DFT results

Rb6PuI8 (R-3, no. 148) was studied in r2SCAN+U, where its sizes of spin moments (with spin-orbit coupling, Pu) equals 5.55 μB and its net spin moment (with spin-orbit coupling) equals 5.87 μB per formula unit.
C13H11CuNO4 (Cc) was studied in r2SCAN+rVV10, where its mean Bader basin volume (N) equals 11.9 Å³, its mean Bader basin volume (H) equals 5.6 Å³, its mean Bader basin volume (Cu) equals 10.7 Å³, its mean Bader basin volume (C) equals 9.7 Å³ and its mean Bader basin volume (O) equals 14.7 Å³.
Within r²SCAN, delafossite AgScO2 (R-3m, no. 166) is found to have a highest mode slope of 5.9 cm-1/GPa, a highest mode Gruneisen parameter of 1.22, a least Gruneisen parameter of modes from 50 cm-1 of -0.9 and a bulk modulus of 133 GPa.
Sc5Ir4Au (P4/mmm) was studied in r²SCAN, where its nearest neighbours (Sc–Ir) equals 2.77 Å and its nearest neighbours (Sc–Au) equals 2.95 Å.
Within r2SCAN+U and HSE06, K3V3O8 (P-3m1, no. 164) is found to have a static dielectric constant of 10.8.
A substitutional praseodymium impurity at the yttrium site (Pr_Y) in cubic barium yttrium tantalate (under the most favorable growth conditions for the defect) was studied in r2SCAN with HSE06 band edges (remark: further charges may be stable; The perfect crystal gains by a distortion that a defect or a carrier set off in another calculation, so it is probably unstable at 0 K, and these numbers are for the undistorted form), where its formation energy with Fermi level in mid gap equals 0.24 eV.
Within r2SCAN+rVV10, C20H20CoN2O8 (P-1, no. 2) is found to have an electrons per atom (filled shells, N 2p) of 3.4, a band centre from the valence band top (filled shells, N 2p) of -5.37 eV, an electrons per atom (filled shells, H 1s) of 0.6, a band centre from the valence band top (filled shells, H 1s) of -6.97 eV, an electrons per atom (filled shells, Co 3d) of 7.2 and a band centre from the valence band top (filled shells, Co 3d) of -1.81 eV.
A substitutional nitrogen impurity at the oxygen site (N_O) in SrLaMgTaO6 (Pc, no. 7) (2a position with (x, y, z) = (0.5, 0.03, 0.71)) was studied in HSE (remark: further charges may be stable), where its transition level above valence band (+3/+2) equals 1.26 eV, its transition level below conduction band (+3/+2) equals 4.54 eV, its transition level above valence band (+2/0) equals 1.82 eV, its transition level below conduction band (+2/0) equals 3.98 eV, its transition level above valence band (0/-1) equals 2.02 eV and its transition level below conduction band (0/-1) equals 3.78 eV.
Ca3Y3AgS8 (R-3m, no. 166) was studied in r²SCAN, where its electron density of states mass equals 1.5 m_e, its effective density of conduction states at 300 K equals 4.7e+19 per cm³, its distance to the next conduction band equals 0.00 eV, its hole mass equals 1.0 m_e, its hole density of states mass equals 2.4 m_e and its effective density of valence states at 300 K equals 9.5e+19 per cm³.
ScNi6P4 (P-6m2, no. 187) was studied in r²SCAN, where its mean Bader charge (Sc) equals 1.62 e, its mean Bader charge (Ni) equals 0.14 e and its mean Bader charge (P) equals -0.61 e.
Pd6ZnSb (P4/mmm) was studied in r²SCAN, where its states at Fermi level with spin-orbit coupling equals 0.69 per eV per atom.
the NiSi2/Si(110) metal-semiconductor junction, with interfacial Zn was studied in r²SCAN, where its interface energy equals 0.76 J/m².